First-principles data

Crystal  Space group  Functional  Interband threshold energy E_ib [eV]  Solar absorptance α_s (opaque) [%]  T_vis of a 10 nm film [%]  Width of the energy range where the principal components of Re ε differ in sign [eV]  Absorptive part ε_2 of the interband dielectric function averaged from 800 to 2500 nm
Sn3Tl2Te4  C2/m, no. 12  r2SCAN+rVV10  0.71  44  12  0.00  13